{"compound": "trigonal NaZrMnH₆", "space_group": "P3m1, #156", "method": "r2SCAN", "calculated least direct gap [eV]": 1.49}
{"compound": "CaPb2F6", "space_group": "P-62m", "method": "r2SCAN", "static dielectric constant": 62}
{"compound": "AlSb", "method": "PBE", "remark": "doubtful", "electron effective mass [m_e]": 0.17, "experiment": "electron mass = 0.39 m_e (300 K)"}
{"compound": "half-Heusler TiPdGe", "system": "at a pressure of 10 GPa", "method": "LDA", "calculated smallest direct gap [eV]": 1.609}